Computed values

SiOS in P212121, #19 by r²SCAN+rVV10 → magnetic moment 0.00 μB per formula unit
tungsten dioxydibromide in Cc, #9 by r²SCAN+D4 → magnetic moment 0.00 μB per formula unit